Simulation summary

SrNi2B2C (space group I4/mmm)
functional: r²SCAN
unit cell volume: 138.6 Å³
number of formula units Z: 2

Hg4MgSe4Te (space group Imm2)
functional: HISS
unit cell volume (20 atoms): 590.7 Å³

monoclinic 1T'-tungsten ditelluride
functional: rVV10
unit cell volume: 324.8 Å³
number of formula units Z: 4
volume per atom: 27.06 Å³

rock-salt zinc oxide (space group Fm-3m)
functional: r2SCAN+rVV10
unit cell volume: 77.65 Å³
number of atoms in the cell: 8

LaPtNiSn (space group R3m)
functional: r2SCAN+rVV10
unit cell volume (hexagonal axes, 12 atoms): 254.7 Å³

double perovskite Sr2YOsO6
functional: r²SCAN
unit cell volume (20 atoms): 275.6 Å³

CuAg7 (space group Fm-3m)
functional: r²SCAN
unit cell volume (32 atoms): 532.7 Å³
volume per atom: 16.65 Å³

Ba2BiNbO6 (space group P4/mmm)
functional: r²SCAN
unit cell volume (Z = 1): 158.0 Å³
volume per atom: 15.80 Å³

Ti3Cu2Ga (space group P4/mmm)
functional: GGA-PBEsol
unit cell volume (Z = 1): 85.26 Å³

TiPdAu (space group I4mm)
functional: vdW-DF-cx
unit cell volume: 94.38 Å³
number of formula units Z: 2

Y4PAsBi2 (space group P2/m)
functional: BEEF-vdW
unit cell volume: 221.1 Å³
number of formula units Z: 1
volume per atom: 27.64 Å³

PbSnI4 (space group R-3m)
functional: LDA
unit cell volume (hexagonal axes): 691.6 Å³
number of formula units Z: 3